Simulation summary

Task: estimate the r2SCAN+rVV10 result for monoclinic platinum rhodium telluride PtRh<sub>5</sub>Te<sub>12</sub> in C2/m.
Answer: states at the Fermi level per eV per atom of its element (Pt 5d) 0.13, states at the Fermi level per eV per atom of its element (Rh 4d) 0.33, states at the Fermi level per eV per atom of its element (Te 5s) 0.008 and states at the Fermi level per eV per atom of its element (Te 5p) 0.50

Task: estimate the DFT-r2SCAN result for ErMg2 in P63/mmc.
Answer: states at the Fermi level per eV per atom of its element (Er 5d) 1.61

Q: What does DFT-r2SCAN give for monoclinic Sr-Au-Zn compound Sr<sub>5</sub>Au<sub>5</sub>Zn<sub>2</sub> in C2/m?
A: The states at the Fermi level per eV per atom of its element (Sr 4d) is 0.59, the states at the Fermi level per eV per atom of its element (Au 5d) is 0.041 and the states at the Fermi level per eV per atom of its element (Zn 3d) is 0.005.

Q: What does DFT-r2SCAN give for CeIrSn in P-62m?
A: The states at the Fermi level per eV per atom of its element (Ce 5d) is 0.24, the states at the Fermi level per eV per atom of its element (Ce 4f) is 1.75, the states at the Fermi level per eV per atom of its element (Ir 5d) is 0.11, the states at the Fermi level per eV per atom of its element (Sn 5s) is 0.006 and the states at the Fermi level per eV per atom of its element (Sn 5p) is 0.10.

Task: estimate the DFT-r2SCAN result for tetragonal Sr-Y-Ga compound SrYGa<sub>2</sub> in P4/mmm.
Answer: states at the Fermi level per eV per atom of its element (Sr 4d) 0.31, states at the Fermi level per eV per atom of its element (Y 4d) 0.56, states at the Fermi level per eV per atom of its element (Ga 4s) 0.055 and states at the Fermi level per eV per atom of its element (Ga 4p) 0.37

Task: estimate the r2SCAN+rVV10 result for monoclinic potassium chromium hafnium selenide K<sub>3</sub>Cr<sub>2</sub>HfSe<sub>6</sub> in C2/m.
Answer: states at the Fermi level per eV per atom of its element (Cr 3d) 1.48, states at the Fermi level per eV per atom of its element (Hf 5d) 0.42 and states at the Fermi level per eV per atom of its element (Se 4p) 0.31

Task: estimate the DFT-r2SCAN result for rhombohedral magnesium tantalum niobium nitride Mg<sub>4</sub>TaNb<sub>3</sub>N<sub>8</sub> in R-3m.
Answer: states at the Fermi level per eV per atom of its element (Ta 5d) 0.59, states at the Fermi level per eV per atom of its element (Nb 4d) 0.88 and states at the Fermi level per eV per atom of its element (N 2p) 0.17

Q: What does r2SCAN+rVV10 give for tetragonal strontium lanthanum indium oxide SrLa<sub>2</sub>InO in P4/mmm?
A: The states at the Fermi level per eV per atom of its element (Sr 4d) is 0.39, the states at the Fermi level per eV per atom of its element (La 5d) is 0.73, the states at the Fermi level per eV per atom of its element (La 4f) is 0.077, the states at the Fermi level per eV per atom of its element (In 5s) is 0.001, the states at the Fermi level per eV per atom of its element (In 5p) is 0.031 and the states at the Fermi level per eV per atom of its element (O 2p) is 0.015.

Task: estimate the DFT-r2SCAN result for orthorhombic La-Fe-Ga compound LaFe<sub>5</sub>Ga<sub>7</sub> in Imm2.
Answer: states at the Fermi level per eV per atom of its element (La 5d) 0.42, states at the Fermi level per eV per atom of its element (La 4f) 0.080, states at the Fermi level per eV per atom of its element (Fe 3d) 0.76, states at the Fermi level per eV per atom of its element (Ga 4s) 0.033 and states at the Fermi level per eV per atom of its element (Ga 4p) 0.18

Task: estimate the DFT-r2SCAN result for tetragonal Sc-Hf-Rh-Zn compound ScHfRhZn in P4mm.
Answer: states at the Fermi level per eV per atom of its element (Sc 3d) 0.70, states at the Fermi level per eV per atom of its element (Hf 5d) 1.06, states at the Fermi level per eV per atom of its element (Rh 4d) 0.70 and states at the Fermi level per eV per atom of its element (Zn 3d) 0.024

Q: What does DFT-r2SCAN give for trigonal Mg-Al compound Mg<sub>7</sub>Al<sub>13</sub> in P-3m1?
A: The states at the Fermi level per eV per atom of its element (Al 3p) is 0.26.

Task: estimate the DFT-r2SCAN result for triclinic gold gallium antimonide Au<sub>4</sub>GaSb in P-1.
Answer: states at the Fermi level per eV per atom of its element (Au 5d) 0.097, states at the Fermi level per eV per atom of its element (Ga 4s) 0.13, states at the Fermi level per eV per atom of its element (Ga 4p) 0.34, states at the Fermi level per eV per atom of its element (Sb 5s) 0.050 and states at the Fermi level per eV per atom of its element (Sb 5p) 0.54

Q: What does DFT-r2SCAN give for tetragonal hafnium zirconium titanium nitride Hf<sub>2</sub>ZrTiN in P4/mmm?
A: The states at the Fermi level per eV per atom of its element (Hf 5d) is 0.76, the states at the Fermi level per eV per atom of its element (Zr 4d) is 1.62, the states at the Fermi level per eV per atom of its element (Ti 3d) is 0.94 and the states at the Fermi level per eV per atom of its element (N 2p) is 0.035.

Q: What does DFT-r2SCAN give for hexagonal barium zinc germanide BaZnGe in P6<sub>3</sub>/mmc?
A: The states at the Fermi level per eV per atom of its element (Ba 5d) is 0.30, the states at the Fermi level per eV per atom of its element (Zn 3d) is 0.005, the states at the Fermi level per eV per atom of its element (Ge 4s) is 0.004 and the states at the Fermi level per eV per atom of its element (Ge 4p) is 0.18.

Q: What does r2SCAN+rVV10 give for FrKPo4 in P4/mmm?
A: The states at the Fermi level per eV per atom of its element (Po 6p) is 0.45.

Task: estimate the DFT-r2SCAN result for tetragonal Cu-Ag-Au compound CuAg<sub>4</sub>Au<sub>4</sub> in I4/mmm.
Answer: states at the Fermi level per eV per atom of its element (Cu 3d) 0.094, states at the Fermi level per eV per atom of its element (Ag 4d) 0.041 and states at the Fermi level per eV per atom of its element (Au 5d) 0.071